FeRuTa2O8 (space group Imm2) by r²SCAN+U → density 7.97 g/cm³, energy above competing phases 47 meV/atom
NiCrO(AsO4) (space group C2/c) by DFT (r2SCAN) → formation energy -1.64 eV/atom
ordered NaI0.75Br0.25 (space group Pm-3m) by DFT (PBEsol) → bulk modulus 18 GPa
CoCr5O9 (space group P-1) by r²SCAN+U → density 5.38 g/cm³, energy above competing phases 34 meV/atom